δ′-Ti$_2$N | r²SCAN | superconducting critical temperature T$_c$ at μ* = 0.10 0.34 K | superconducting critical temperature T$_c$ at μ* = 0.16 0.00 K
TiCr$_3$Pd$_{12}$ (P4/mmm) | r²SCAN | Ti 3d partial density of states at the Fermi level per eV per Ti atom 0.70 | Cr 3d partial density of states at the Fermi level per eV per Cr atom 1.50 | Pd 4d partial density of states at the Fermi level per eV per Pd atom 0.85